At the HSE06 hybrid DFT level, GdSnN (space group P4/nmm) shows a lowest optical phonon at the zone centre (negative if imaginary) of 19.09 cm⁻¹. According to DFT (PBEsol), rhombohedral PtNiSi4 (space group R-3m) has a lowest optical phonon at the zone centre (negative if imaginary) of 75.06 cm⁻¹, a resistivity from phonons at 300 K (in the basal plane) of 17.17 μΩ cm, a resistivity from phonons at 300 K (along c) of 21.44 μΩ cm, an electron-phonon coupling constant λ of 0.416 and an electrons' mean free path at 300 K of 8.427 nm. According to DFT (PBEsol), MoRu3 (space group P63/mmc) (on the lattice of MoCo3) has a lowest optical phonon at the zone centre (negative if imaginary) of 186.4 cm⁻¹. According to HSE06 hybrid DFT, AlPt (space group P4/mmm) has a lowest optical phonon at the zone centre (negative if imaginary) of 211.9 cm⁻¹. According to PET-OMAD-S (machine-learned potential), In2BiSbSe4 (space group P2/m) (+1.6% biaxial strain in the (001) plane) has a lowest optical phonon at the zone centre (negative if imaginary) of 39.07 cm⁻¹. According to PET-MAD-S 1.6 (machine-learned potential), NiAs-type SnCu (space group P63/mmc) (+1% biaxial strain in the (0001) plane) has a lowest optical phonon at the zone centre (negative if imaginary) of 97.40 cm⁻¹. According to r2SCAN meta-GGA, cubic MgY3C (space group Pm-3m) (under uniaxial strain of +2% in the [110] direction) has a lowest optical phonon at the zone centre (negative if imaginary) of 99.17 cm⁻¹. According to PET-OMat-S (machine-learned potential), cubic ZnPtAs (space group F-43m) (constrained to the MgPtAs lattice) has a lowest optical phonon at the zone centre (negative if imaginary) of 110.5 cm⁻¹.